Simulation summary

Calculations on Ta5VCoSb (Pmm2) with DFT-HSE06 (remark: doubtful) yield a cell volume V (Z = 1) of 136.6 Å³.

With DFT (LDA), we obtain for Pb$_4$SnS$_2$Se$_3$ (R-3m) a cell volume V (hexagonal axes) of 799.4 Å³ and a number of formula units Z of 3.

With rev-vdW-DF2, we obtain for GeSiC2 (R3m) a cell volume V (hexagonal axes) of 289.4 Å³ and a number of formula units Z of 6.

Calculations on Li$_2$TaNbO$_6$ (Fm-3m) with revTPSS yield a cell volume V (40 atoms) of 492.5 Å³.